First-principles data

| Crystal | Symmetry | System | Theory | Remark | Result | expt. |
|---|---|---|---|---|---|---|
| Pd$_3$Ti$_2$Te$_8$Se$_2$ | P3m1, #156 | neutral tellurium vacancy (site 8 of 8), 45-atom simulation cell, with respect to the elemental phases | r²SCAN+D3(BJ) | - | formation energy 1.76 eV | - |
| tetraphosphorus hexaoxide (P$_4$O$_6$) | P2$_1$/m, #11 | - | r²SCAN+rVV10 | elastically unstable | theoretical density 2.46 g/cm^3 | density 2.135 g/cm³ (294 K, dilatometry) |
| Ni$_7$Hf$_3$P$_4$ | C2/m, #12 | - | r²SCAN | - | reflectance at a wavelength of 450 nm 46 %; reflectance at a wavelength of 550 nm 49 %; reflectance at a wavelength of 633 nm 50 %; reflectance at a wavelength of 650 nm 50 % | - |
| karrooite (MgTi2O5) | Cmcm | +1.6% biaxial strain in the (010) plane | PBEsol | doubtful | effective mass of electrons 1.62 m0 | - |
| Co$_2$VZr$_3$ | Fmm2, #42 | - | PBEsol | - | DOS within ~0.4 eV of E$_F$ 1.302 states/eV per atom; maximum phonon frequency at Γ (simulation cell) 233.2 cm^-1 | - |
| Sn$_5$CaTe$_6$ | C2/m, #12 | - | HSE06+SOC | - | Seebeck coefficient at zero doping and T = 300 K 124 uV/K; Seebeck coefficient at zero doping and T = 600 K 72 uV/K; Seebeck coefficient at zero doping and T = 900 K 42 uV/K | - |
| Zn$_5$Ca$_6$Ge | Cmmm, #65 | - | r²SCAN | - | Im ε$_{inter}$ at ħω = 3 eV 6.1; Im ε$_{inter}$ at ħω = 5 eV 4.3 | - |
| AlPSiS | P3m1, #156 | - | HSE06+D3 | - | length of lattice vector a 3.538 Å; lattice parameter c 7.944 Å; theoretical density 2.277 g/cm^3; nearest-neighbor distance averaged over all atoms 2.279 Å | - |